Calculated properties

Calculations on BaMg$_2$PtGa (space group P4/mmm) with r2SCAN yield a total magnetic moment of 0.88 μB/formula unit.

Calculations on Mg$_{12}$Ni$_{23}$VO$_{36}$ (space group Cm) with r2SCAN+U yield a total magnetic moment of 1.00 μB/formula unit.

With PBE, we obtain for CoRhAl2 (space group P4/mmm) a total magnetic moment of 0.22 μB/formula unit.

With r2SCAN+rVV10, we obtain for NaSr$_4$Ni$_6$Zn$_2$Si (space group P-3m1) a total magnetic moment of 0.00 μB/formula unit.

Calculations on Ra4CeMn3O12 (space group No. 166) with r2SCAN+U yield a total magnetic moment of 0.00 μB/formula unit.

Calculations on CoPtPd4Ni2 (space group R3m) with r2SCAN (remark: another spin order may be lower) yield a total magnetic moment of 4.56 μB/formula unit.

Calculations on Li2AgUBr8 (space group P-1) with r2SCAN+U yield a total magnetic moment of 0.00 μB/formula unit.

With r2SCAN, we obtain for AgYTe2 (space group P3m1) a total magnetic moment of 0.00 μB/formula unit.

With r2SCAN, we obtain for Nb$_4$FeSi (space group P4/mcc) a total magnetic moment of 0.00 μB/formula unit.

Calculations on PbLa2Br2 (space group P-3m1) with r2SCAN+rVV10 yield a total magnetic moment of 0.00 μB/formula unit.

Calculations on LaFeS$_3$ (space group Pm-3m) with PBE (remark: another spin order may be lower) yield a total magnetic moment of 2.86 μB/formula unit.

Calculations on Rb$_2$CoTe$_2$ (space group Ibam) with r2SCAN+rVV10 yield a total magnetic moment of 0.00 μB/formula unit.

With r2SCAN+U, we obtain for Li$_2$FeCrO$_4$ (space group P2/c) a total magnetic moment of 0.00 μB/formula unit.

With HSE06, we obtain for α-lanthanum sulfide a total magnetic moment of 0.00 μB/formula unit.

Calculations on BaLaYMnO$_6$ (space group Cmcm) with r2SCAN+U yield a total magnetic moment of 0.00 μB/formula unit.

Calculations on BaNi(SeO3)2 (space group C2/c) with r2SCAN+U yield a total magnetic moment of 2.0 μB/formula unit.